Calculated properties

Na2WF6 (P42/mnm) by r2SCAN+U -> mean Bader basin volume (Na) 8.2 Å³, mean Bader basin volume (W) 11.6 Å³, mean Bader basin volume (F) 16.5 Å³
dimer-phase caesium antimony iodide by r2SCAN+rVV10 -> mean Bader basin volume (Cs) 42.2 Å³, mean Bader basin volume (Sb) 22.8 Å³, mean Bader basin volume (I) 50.4 Å³
Co5Cr2V (I4/mmm) by r²SCAN -> mean Bader basin volume (V) 9.2 Å³, mean Bader basin volume (Cr) 11.1 Å³, mean Bader basin volume (Co) 12.2 Å³
ordered Mg2.5Zn0.5Au (Pbam) by r²SCAN -> mean Bader basin volume (Mg) 6.6 Å³, mean Bader basin volume (Au) 40.0 Å³, mean Bader basin volume (Zn) 32.9 Å³
ordered YTe0.25Se0.75 (P63/mmc) by r2SCAN+rVV10 -> mean Bader basin volume (Y) 16.4 Å³, mean Bader basin volume (Te) 39.2 Å³, mean Bader basin volume (Se) 31.5 Å³
Sc5Ge2Se2 (Cmce) by r²SCAN -> mean Bader basin volume (Sc) 12.3 Å³, mean Bader basin volume (Ge) 28.1 Å³, mean Bader basin volume (Se) 30.2 Å³
Cs2SrCaAs2 (P-4m2) by r2SCAN+rVV10 -> mean Bader basin volume (Cs) 43.1 Å³, mean Bader basin volume (Sr) 21.2 Å³, mean Bader basin volume (Ca) 16.7 Å³, mean Bader basin volume (As) 52.9 Å³
GdLiPt4 (F-43m) by r²SCAN -> mean Bader basin volume (Li) 3.9 Å³, mean Bader basin volume (Gd) 16.7 Å³, mean Bader basin volume (Pt) 21.5 Å³
SbCl2F5 (P-1) by r2SCAN+rVV10 -> mean Bader basin volume (Sb) 8.5 Å³, mean Bader basin volume (Cl) 29.8 Å³, mean Bader basin volume (F) 16.2 Å³
CuTa (Pmmn) by r²SCAN -> mean Bader basin volume (Ta) 16.2 Å³, mean Bader basin volume (Cu) 13.8 Å³
Th2Co17 (R-3m) by r²SCAN -> mean Bader basin volume (Th) 20.0 Å³, mean Bader basin volume (Co) 12.0 Å³
ScPd9Al2 (P4/mmm) by r²SCAN -> mean Bader basin volume (Sc) 9.8 Å³, mean Bader basin volume (Pd) 17.1 Å³, mean Bader basin volume (Al) 7.4 Å³
ordered CsBr0.2Cl0.8 (I4/m) by r2SCAN+rVV10 -> mean Bader basin volume (Cs) 40.2 Å³, mean Bader basin volume (Br) 46.6 Å³, mean Bader basin volume (Cl) 40.1 Å³
Ni3Pt2Ga8 (Cmmm) by r²SCAN -> mean Bader basin volume (Ni) 13.2 Å³, mean Bader basin volume (Pt) 22.8 Å³, mean Bader basin volume (Ga) 13.9 Å³
CuAu4Si (P-1) by r²SCAN -> mean Bader basin volume (Cu) 11.5 Å³, mean Bader basin volume (Au) 19.4 Å³, mean Bader basin volume (Si) 11.4 Å³
VNi15Cu4 (P4/mmm) by r²SCAN -> mean Bader basin volume (V) 8.9 Å³, mean Bader basin volume (Ni) 10.9 Å³, mean Bader basin volume (Cu) 10.5 Å³
ordered Sr0.75Ca0.25Si2 (R32) by r²SCAN -> mean Bader basin volume (Sr) 19.5 Å³, mean Bader basin volume (Ca) 15.3 Å³, mean Bader basin volume (Si) 25.1 Å³
α-hydrogen iodate by r2SCAN+rVV10 -> mean Bader basin volume (H) 1.5 Å³, mean Bader basin volume (I) 15.1 Å³, mean Bader basin volume (O) 14.4 Å³
CFe2Si2Tm2 (C2/m) by r²SCAN -> mean Bader basin volume (Tm) 14.5 Å³, mean Bader basin volume (Fe) 13.2 Å³, mean Bader basin volume (Si) 18.5 Å³, mean Bader basin volume (C) 12.7 Å³
Cs3ScAs2 (Ibam) by r2SCAN+rVV10 -> mean Bader basin volume (Cs) 41.1 Å³, mean Bader basin volume (Sc) 13.1 Å³, mean Bader basin volume (As) 48.6 Å³
KTl3Ce2Se6 (C2/m) by r2SCAN+rVV10 -> mean Bader basin volume (K) 20.6 Å³, mean Bader basin volume (Tl) 31.7 Å³, mean Bader basin volume (Ce) 20.1 Å³, mean Bader basin volume (Se) 35.2 Å³
C4H5N5O2 (P21/c) by r2SCAN+rVV10 -> mean Bader basin volume (C) 7.4 Å³, mean Bader basin volume (H) 2.2 Å³, mean Bader basin volume (O) 17.7 Å³, mean Bader basin volume (N) 15.4 Å³
CoTi3 (Cmcm) by r²SCAN -> mean Bader basin volume (Ti) 13.9 Å³, mean Bader basin volume (Co) 19.8 Å³
Co2LaZn5 (Immm) by r²SCAN -> mean Bader basin volume (La) 22.3 Å³, mean Bader basin volume (Co) 15.3 Å³, mean Bader basin volume (Zn) 16.0 Å³
Mg3Zn3As4 (Cm) by r²SCAN -> mean Bader basin volume (Mg) 6.8 Å³, mean Bader basin volume (Zn) 16.8 Å³, mean Bader basin volume (As) 36.8 Å³
GaRu5Y6 (Immm) by r²SCAN -> mean Bader basin volume (Y) 14.7 Å³, mean Bader basin volume (Ru) 25.7 Å³, mean Bader basin volume (Ga) 23.9 Å³
La2PdPt3Ga2 (P3m1) by r²SCAN -> mean Bader basin volume (La) 21.3 Å³, mean Bader basin volume (Pd) 20.6 Å³, mean Bader basin volume (Pt) 23.9 Å³, mean Bader basin volume (Ga) 15.5 Å³
Co2NiSc3Sn3 (P-62m) by r²SCAN -> mean Bader basin volume (Sc) 11.2 Å³, mean Bader basin volume (Co) 19.5 Å³, mean Bader basin volume (Ni) 15.4 Å³, mean Bader basin volume (Sn) 23.1 Å³
Au2F11HMg (P21/c) by r2SCAN+rVV10 -> mean Bader basin volume (Mg) 4.5 Å³, mean Bader basin volume (Au) 14.4 Å³, mean Bader basin volume (H) 0.9 Å³, mean Bader basin volume (F) 15.1 Å³
Au2La8Ru (C2/m) by r²SCAN -> mean Bader basin volume (La) 29.7 Å³, mean Bader basin volume (Ru) 31.9 Å³, mean Bader basin volume (Au) 37.1 Å³
F4Hg2Pu (C2/m) by r2SCAN+U -> mean Bader basin volume (Hg) 33.0 Å³, mean Bader basin volume (Pu) 18.3 Å³, mean Bader basin volume (F) 18.1 Å³
Ga2Pd3Y (P6/mmm) by r²SCAN -> mean Bader basin volume (Y) 16.6 Å³, mean Bader basin volume (Pd) 20.0 Å³, mean Bader basin volume (Ga) 14.1 Å³